Simulation summary

compound & symmetry & theory & result \\
\hline
B1 sodium hydride & - & DFT (LDA) & volume of the unit cell (Z = 4) 103.3 Å³ \\
ScZr3C3O & P4/mmm & DFT-r2SCAN & volume of the unit cell (8 atoms) 101.1 Å³; volume per atom 12.64 Å³ \\
hafnium silicate & R$\bar{3}$m & DFT-PBEsol & unit-cell volume (hexagonal axes) 165.4 Å³; number of atoms in the cell 18; volume per atom 9.190 Å³ \\
InScLa$_2$N & P4/mmm & PET-OMat-S (machine-learned potential) & volume of the conventional unit cell 121.3 Å³; number of atoms in the cell 5 \\
AlSiGeNbO8 & I-4m2 & DFT-PBEsol & conventional cell volume (Z = 2) 243.5 Å³ \\
potassium pyrosulfate & C2 & DFT-PBE & unit cell volume 390.3 Å³; number of formula units Z 2; volume per atom 17.74 Å³ \\
Au$_3$Y & Pmmn & DFT-r2SCAN & unit-cell volume (Z = 2) 158.7 Å³ \\
AlLa$_3$ & Pm$\bar{3}$m & DFT-r2SCAN & volume of the conventional unit cell 123.9 Å³; number of formula units Z 1 \\
InMo$_5$V$_6$ & Immm & DFT-r2SCAN & cell volume 352.9 Å³; number of formula units Z 2 \\
MgYZn4 & P6/mmm & AM05 & unit cell volume 106.7 Å³; number of atoms in the cell 6; volume per atom 17.79 Å³ \\
indium(III) telluride & R3m & r2SCAN+rVV10 & cell volume (hexagonal axes) 516.9 Å³; number of formula units Z 3 \\
nickel germanide & P2$_1$3 & AM05 & cell volume 100.5 Å³; number of atoms in the cell 8 \\